Computed values

According to r²SCAN, Al-site Mg next to Al-site Mg (Mg_Al–Mg_Al) in α-Al2O3 in R-3c has a lowest energy found at a separation of 3.85 Å relative to the nearest-neighbor pair (charge state -2) of -0.19 eV.

At the r²SCAN level, B on C's site next to Sc on Si's site in 4H-SiC in P63mc (remark: B_C–Sc_Si can rearrange into a lower defect) shows a lowest energy found at a separation of 3.15 Å relative to the nearest-neighbor pair (charge state -2) of -1.19 eV, a lowest energy found at a separation of 3.61 Å relative to the nearest-neighbor pair (charge state -2) of -0.86 eV and a lowest energy found at a separation of 4.4 Å relative to the nearest-neighbor pair (charge state -2) of -0.79 eV.

At the r²SCAN level, O-site C next to In-site Mo (C_O–Mo_In) in cubic In2O3 (remark: a level of C_O–Mo_In may be missing) shows a lowest energy found at a separation of 3.83 Å relative to the nearest-neighbor pair (charge state +1) of 1.84 eV, a lowest energy found at a separation of 4.03 Å relative to the nearest-neighbor pair (charge state +1) of 2.14 eV, a lowest energy found at a separation of 4.28 Å relative to the nearest-neighbor pair (charge state +1) of 2.30 eV, a lowest energy found at a separation of 4.3 Å relative to the nearest-neighbor pair (charge state +1) of 2.52 eV, a lowest energy found at a separation of 4.31 Å relative to the nearest-neighbor pair (charge state +1) of 1.91 eV and a lowest energy found at a separation of 4.34 Å relative to the nearest-neighbor pair (charge state +1) of 1.90 eV.

According to r²SCAN, Ga-site Al next to Ga-site Si (Al_Ga–Si_Ga) in α-GaN has a lowest energy found at a separation of 4.5 Å relative to the nearest-neighbor pair (charge state +1) of -0.04 eV.

At the r²SCAN level, O-site F next to Hf-site Sr (F_O–Sr_Hf) in hafnium zirconium oxide (HfZrO4) in Pc (alloy with ordered site occupancy) shows a lowest energy found at a separation of 3.55 Å relative to the nearest-neighbor pair (charge state -1) of 0.45 eV, a lowest energy found at a separation of 3.74 Å relative to the nearest-neighbor pair (charge state -1) of 0.44 eV, a lowest energy found at a separation of 4.45 Å relative to the nearest-neighbor pair (charge state -1) of 0.42 eV, a lowest energy found at a separation of 4.74 Å relative to the nearest-neighbor pair (charge state -1) of 0.43 eV, a lowest energy found at a separation of 4.77 Å relative to the nearest-neighbor pair (charge state -1) of 0.49 eV and a lowest energy found at a separation of 4.81 Å relative to the nearest-neighbor pair (charge state -1) of 0.38 eV.

At the r²SCAN level, a Cu vacancy defect next to a Cu vacancy defect (Vac_Cu–Vac_Cu) in cuprite (Cu2O) shows a lowest energy found at a separation of 4.25 Å relative to the nearest-neighbor pair (charge state -2) of -0.06 eV.

At the r²SCAN level, Se-site N next to a Zn vacancy defect (N_Se–Vac_Zn) in cubic ZnSe (remark: N_Se–v_Zn can rearrange into a lower defect) shows a lowest energy found at a separation of 4.7 Å relative to the nearest-neighbor pair (charge state -3) of -0.85 eV.

According to r²SCAN, S-site F next to S-site N (F_S–N_S) in 2H-MoS2 has a lowest energy found at a separation of 4.44 Å relative to the nearest-neighbor pair (charge state 0) of 0.50 eV and a lowest energy found at a separation of 4.77 Å relative to the nearest-neighbor pair (charge state 0) of 0.81 eV.

At the r²SCAN level, O-site N next to an O vacancy defect (N_O–Vac_O) in rutile GeO2 in P4_2/mnm shows a lowest energy found at a separation of 3.76 Å relative to the nearest-neighbor pair (charge state +1) of 0.62 eV, a lowest energy found at a separation of 3.82 Å relative to the nearest-neighbor pair (charge state +1) of 0.50 eV, a lowest energy found at a separation of 4.3 Å relative to the nearest-neighbor pair (charge state +1) of 0.92 eV and a lowest energy found at a separation of 4.41 Å relative to the nearest-neighbor pair (charge state +1) of 0.87 eV.

At the r²SCAN level, O-site F next to Zr-site Ti (F_O–Ti_Zr) in monoclinic ZrO2 in P2_1/c shows a lowest energy found at a separation of 4.91 Å relative to the nearest-neighbor pair (charge state +1) of 0.06 eV and a lowest energy found at a separation of 5.02 Å relative to the nearest-neighbor pair (charge state +1) of 0.10 eV.